1. AlCuSSe in C2/m: HSE unit cell volume 293.2 Å³, number of atoms in the cell 16, volume per atom 18.32 Å³
2. Li₃BaCrN₃ in R-3: r²SCAN unit cell volume (hexagonal axes, 48 atoms) 597.1 Å³
3. ZrNbP in P6₃mc: r²SCAN unit cell volume 114.7 Å³, number of atoms in the cell 6
4. LiHTe in Pmc2₁: GGA-PBE unit cell volume (12 atoms) 284.5 Å³, volume per atom 23.71 Å³